First-principles data

[r²SCAN] tetragonal AlIrRh2 (I4/mmm): mean imaginary part of the interband dielectric function from 800 to 2500 nm = 52
[r2SCAN+rVV10] monoclinic ordered BaSe0.25S0.75 (P2/m), T/K = 600: median phonon mean free path for heat conduction = 16 nm, median heat-carrier speed = 2.1 km/s, median τ of heat-carrying phonons = 6.8 ps
[r²SCAN] RhPdGe2 (Pmc21): plasma frequency = 3.6 eV, r.m.s. band velocity at the Fermi level = 0.47 ×10⁶ m/s, density of states at the Fermi level for both spins = 0.36 per eV per atom, electron–phonon coupling constant λ = 0.49, transport electron-phonon coupling constant = 0.58, phonon energy ħω where cumulative λtr(ω) reaches λtr/2 = 11 meV
[r²SCAN] tetragonal P2Rh4Y (P4_2/mnm): Vzz at the Y nucleus = 7.30 ×10²¹ V/m², EFG asymmetry parameter η at the Y site = 0.89, Vzz at the Rh nucleus = -5.90 ×10²¹ V/m², EFG asymmetry parameter η at the Rh site = 0.63, Vzz at the P nucleus = 0.84 ×10²¹ V/m², EFG asymmetry parameter η at the P site = 0.38
[r²SCAN] YAg (Pm-3m): unscreened Drude plasma energy = 5.09 eV, lowest plasmon energy ħω_pl = 11.40 eV, plasmonic quality factor −ε1/ε2 at 633 nm = 0.58, solar energy absorption of an opaque layer = 38 %, visible light transmittance of a 10 nm film = 54 %, mean imaginary part of the interband dielectric function from 800 to 2500 nm = 28
[r2SCANh] PtHg (P4/mmm): formation enthalpy = -0.07 eV/atom
[HSE06+SOC] BeAs2 (P21/c): undoped Seebeck coefficient at 900 K in the density-of-states scattering model = 280 μV K⁻¹
[HSE] Sr4Hf2.286Ti0.714O10 (I4/mmm), disordered solid solution: calculated band gap with SOC = 4.38 eV, calculated Eg^dir = 4.63 eV, calculated bowing constant of the band gap = 2.37 eV
[PET-OMat-S (machine-learned potential)] tetragonal Al4PtSi (P4/mmm): average volume per atom = 17.7 Å³/atom
[r²SCAN] tetragonal Ru2V2Y (I4/mmm): mean imaginary part of the interband dielectric function from 800 to 2500 nm = 38
[HSE] orthorhombic Ge2In2S5 (Pna2_1): calculated Eg^dir = 2.52 eV, calculated band gap with SOC = 2.52 eV
[r²SCAN] PdPtB (Pmn21): C44 = 107 GPa, C55 = 49.8 GPa, C66 = 44.2 GPa